We ran HSE06 on CrLiGe2O6 [C2/c, #15] and found that its calculated band gap is 4.59 eV.

We ran r2SCAN+rVV10 on Rb2(O2)Br2 [P-3m1] and found that its magnetic moment is 0.17 μB per atom.